Task: estimate the r2SCAN+rVV10 result for CdIn2SnAs4 [I-42m].
Answer: isochoric heat capacity (50 K) 76.0 J/(mol K), isochoric heat capacity (100 K) 137.6 J/(mol K), isochoric heat capacity (200 K) 179.2 J/(mol K), isochoric heat capacity (298 K) 189.6 J/(mol K), isochoric heat capacity (600 K) 196.8 J/(mol K) and isochoric heat capacity (1000 K) 198.4 J/(mol K)

Task: estimate the DFT (r2SCAN) result for LaHfSbO6 [P-31c].
Answer: isochoric heat capacity (50 K) 33.3 J/(mol K), isochoric heat capacity (100 K) 75.6 J/(mol K), isochoric heat capacity (200 K) 137.7 J/(mol K), isochoric heat capacity (298 K) 172.8 J/(mol K), isochoric heat capacity (600 K) 208.8 J/(mol K) and isochoric heat capacity (1000 K) 218.7 J/(mol K)

Q: What does DFT (r2SCAN) give for gamma-Y2Si2O7?
A: The isochoric heat capacity (50 K) is 25 J/(mol K), the isochoric heat capacity (100 K) is 74 J/(mol K), the isochoric heat capacity (200 K) is 145 J/(mol K), the isochoric heat capacity (298 K) is 187 J/(mol K), the isochoric heat capacity (600 K) is 242 J/(mol K) and the isochoric heat capacity (1000 K) is 262 J/(mol K).

Q: What does DFT (r2SCAN) give for moganite-type AlPO4?
A: The isochoric heat capacity (50 K) is 13.8 J/(mol K), the isochoric heat capacity (100 K) is 34.2 J/(mol K), the isochoric heat capacity (200 K) is 67.2 J/(mol K), the isochoric heat capacity (298 K) is 90.0 J/(mol K), the isochoric heat capacity (600 K) is 124.8 J/(mol K) and the isochoric heat capacity (1000 K) is 139.2 J/(mol K).
Measurements on AlPO4 (α-quartz type, P3121) find a heat capacity of 93.06 J/(mol K) (298 K).

Task: estimate the r2SCAN+rVV10 result for Al2TeSe4 [I4/m].
Answer: isochoric heat capacity (50 K) 58.8 J/(mol K), isochoric heat capacity (100 K) 107.1 J/(mol K), isochoric heat capacity (200 K) 147.0 J/(mol K), isochoric heat capacity (298 K) 160.3 J/(mol K), isochoric heat capacity (600 K) 170.8 J/(mol K) and isochoric heat capacity (1000 K) 172.9 J/(mol K)

Task: estimate the DFT (r2SCAN) result for MoO3 [Pna2_1].
Answer: isochoric heat capacity (50 K) 10.8 J/(mol K), isochoric heat capacity (100 K) 30.4 J/(mol K), isochoric heat capacity (200 K) 57.6 J/(mol K), isochoric heat capacity (298 K) 72.0 J/(mol K), isochoric heat capacity (600 K) 90.0 J/(mol K) and isochoric heat capacity (1000 K) 96.0 J/(mol K)
Measurements on MoO3 (Pnma) find a heat capacity of 75.14 J/(mol K).

Task: estimate the DFT (r2SCAN) result for SbB2O4F [P3_2].
Answer: isochoric heat capacity (50 K) 18.4 J/(mol K), isochoric heat capacity (100 K) 45.6 J/(mol K), isochoric heat capacity (200 K) 85.6 J/(mol K), isochoric heat capacity (298 K) 117.6 J/(mol K), isochoric heat capacity (600 K) 167.2 J/(mol K) and isochoric heat capacity (1000 K) 186.4 J/(mol K)

Task: estimate the DFT (r2SCAN) result for Cu3TaTeSe2S [Cm].
Answer: isochoric heat capacity (50 K) 68.0 J/(mol K), isochoric heat capacity (100 K) 132.0 J/(mol K), isochoric heat capacity (200 K) 176.0 J/(mol K), isochoric heat capacity (298 K) 188.0 J/(mol K), isochoric heat capacity (600 K) 196.8 J/(mol K) and isochoric heat capacity (1000 K) 198.4 J/(mol K)

Q: What does DFT (r2SCAN) give for Gd(SO4)F [Pnma]?
A: The isochoric heat capacity (50 K) is 27.3 J/(mol K), the isochoric heat capacity (100 K) is 61.6 J/(mol K), the isochoric heat capacity (200 K) is 98.7 J/(mol K), the isochoric heat capacity (298 K) is 121.1 J/(mol K), the isochoric heat capacity (600 K) is 152.6 J/(mol K) and the isochoric heat capacity (1000 K) is 165.2 J/(mol K).

Q: What does DFT (r2SCAN) give for Zr3O3N2 [Cmc2_1]?
A: The isochoric heat capacity (50 K) is 17.6 J/(mol K), the isochoric heat capacity (100 K) is 57.6 J/(mol K), the isochoric heat capacity (200 K) is 118.4 J/(mol K), the isochoric heat capacity (298 K) is 150.4 J/(mol K), the isochoric heat capacity (600 K) is 184.0 J/(mol K) and the isochoric heat capacity (1000 K) is 193.6 J/(mol K).

Q: What does r2SCAN+U give for spherocobaltite (CoCO3)?
A: The isochoric heat capacity (50 K) is 7.5 J/(mol K), the isochoric heat capacity (100 K) is 30.5 J/(mol K), the isochoric heat capacity (200 K) is 60.0 J/(mol K), the isochoric heat capacity (298 K) is 76.5 J/(mol K), the isochoric heat capacity (600 K) is 102.5 J/(mol K) and the isochoric heat capacity (1000 K) is 115.0 J/(mol K).
Experiment gives it a heat capacity of 80.1 J/(mol K) (298 K).

Task: estimate the r2SCAN+rVV10 result for defect chalcopyrite HgGa2Se4 [I-4].
Answer: isochoric heat capacity (50 K) 67.2 J/(mol K), isochoric heat capacity (100 K) 119.7 J/(mol K), isochoric heat capacity (200 K) 156.1 J/(mol K), isochoric heat capacity (298 K) 165.9 J/(mol K), isochoric heat capacity (600 K) 172.2 J/(mol K) and isochoric heat capacity (1000 K) 173.6 J/(mol K)